Calculated properties

Al5TaTi4 (space group P4/mmm, No. 123) by r²SCAN → CIE L* 76, a* coordinate in CIELAB color space 0.00, b* 1, C* (CIELAB color) 1